orthorhombic molybdic oxide (MoO3) (No. 33)
functional: r²SCAN
dE_g/dP: 24.8 meV/GPa
theoretical derivative of the band gap with respect to ln V: -0.67 eV
theoretical direct band gap deformation potential ∂E_g,dir/∂ln V: -1.12 eV
hydrostatic bulk modulus: 26.8 GPa

cubic ThPb3 (No. 221), neutral vacancy on the Pb sublattice (V_{Pb}), Pb-rich
functional: r²SCAN
ΔE_f: 0.51 eV

monoclinic C6H12F6N2OSi (No. 4)
functional: r²SCAN+rVV10
m_h at 3° to [001]: 5.8 m0
effective hole mass parallel to b: 20 m0
m_h* (3° from a*): 45 m0

H-phase Ti2AlC
functional: r²SCAN
highest phonon frequency ω_max: 687 cm^-1
mean vibrational frequency: 352 cm^-1
θ_D (from mean phonon frequency): 676 K
largest phonon band gap: 167 cm^-1
vibrational zero-point energy: 65.6 meV per atom
isochoric specific heat capacity (298 K): 0.575 J/g·K
expt.: Debye temperature = 746 K (211 MAX phase, calorimetric)

MgSe2(100) [Pa-3] grown on YNiBi(100) [F-43m]
functional: r²SCAN+rVV10
work of interfacial separation: 1.54 J m⁻²
shortest nearest-neighbour distance across the interface: 2.30 Å
interfacial dipole energy: 0.81 eV

tetragonal Ga2SiSe (No. 122)
functional: HSE06 + SOC
undoped conductivity σ divided by scattering time τ at 900 K: 0.00035 ×10¹⁸ per Ω m s

Mg3Pd4Al2 (P-3m1)
functional: EAM (force field)
V/N: 17.5 Å3/atom

monoclinic LiHf3O6 (No. 8)
functional: r²SCAN
E_f: -3.45 eV/atom